DFT results

Calculations on ordered Sc0.25Ga0.25Al0.5N in P4mm with DFT-PBE yield a unit cell volume of 77.39 Å³ and a number of atoms in the cell of 8.

With SevenNet-0+D3(BJ) (machine-learned potential), we obtain for Sb2S3 in C2/m a conventional cell volume (Z = 4) of 461.7 Å³ and a volume per atom of 23.09 Å³.

With SevenNet-l3i5 (machine-learned potential), we obtain for VGaFe2 in P4/mmm a unit cell volume of 47.84 Å³ and a number of atoms in the cell of 4.

Calculations on InCdSb in R3m with PET-OMAD-S (machine-learned potential) yield a unit cell volume (hexagonal axes) of 486.9 Å³ and a number of formula units Z of 6.

With DFT-r2SCAN, we obtain for CoNi4Cu5 in C2/m a conventional cell volume of 220.0 Å³ and a number of formula units Z of 2.

Calculations on hcp Al in P6_3/mmc with DFT-HSE06 (remark: doubtful: the k-mesh, or the interpolation on it, may be too coarse) yield a volume of the unit cell of 32.86 Å³ and a number of atoms in the cell of 2.

Calculations on LuMnSb in R3m with DFT-r2SCAN yield a unit cell volume (hexagonal axes) of 407.7 Å³ and a number of formula units Z of 6.

Calculations on C11H16BrClNOPt in P-1 with r2SCAN+rVV10 yield a cell volume V (Z = 2) of 647.0 Å³.

With DFT-PBEsol, we obtain for In2Te3 in Fddd a conventional cell volume (80 atoms) of 2500 Å³.

Calculations on WIrCo2 in Amm2 with MACE-MPA-0 (machine-learned potential) yield a volume of the conventional unit cell of 205.1 Å³ and a number of atoms in the cell of 16.

With DFT-r2SCAN, we obtain for WMoRuIr in Pmmm a volume of the unit cell (Z = 1) of 58.92 Å³.

Calculations on Zn2HfPbO6 in R3 with SevenNet-0 (machine-learned potential) yield a unit cell volume (hexagonal axes) of 741.0 Å³, a number of formula units Z of 6 and a volume per atom of 12.35 Å³.